First-principles data

V3Cu2S6Te (P-62m) by GGA-PBEsol -> unit cell volume 191.1 Å³, number of formula units Z 1, volume per atom 15.92 Å³
ScGaAl2O6 (R3) by MACE-MPA-0 (machine-learned potential) -> unit cell volume (hexagonal axes) 291.4 Å³, number of formula units Z 3
Pt2Sn2S6TeSe (Cm) by r2SCAN+D3(BJ) -> unit cell volume 539.8 Å³, number of formula units Z 2
Ti5CuNi2 (P4/mmm) by MACE-MPA-0 (machine-learned potential) -> unit cell volume 230.5 Å³, number of formula units Z 2, volume per atom 14.41 Å³
Sc2C (Fd-3m) by PET-MAD-S 1.6 (machine-learned potential) -> unit cell volume (48 atoms) 835.5 Å³
GaFeO3 (P6_3/mmc) by HSE (remark: not the ground state) -> unit cell volume 104.1 Å³, number of formula units Z 2
GaBP2 (Ima2) by GGA-PBEsol -> unit cell volume 499.2 Å³, number of atoms in the cell 32
NdOCl (P4/nmm) by GGA-PBEsol -> unit cell volume (6 atoms) 104.9 Å³
TiNb2Al (R-3m) by r²SCAN -> unit cell volume (hexagonal axes) 411.4 Å³, number of formula units Z 6
Cs2H4AsPO8 (Pm) by GGA-PBEsol -> unit cell volume 240.9 Å³, number of formula units Z 1
TaCrO4 (Cmmm) by RPBE -> unit cell volume (12 atoms) 135.0 Å³, volume per atom 11.25 Å³
Co3Mn2RuO8 (C2/m) by PBE+U -> unit cell volume 312.5 Å³, number of atoms in the cell 28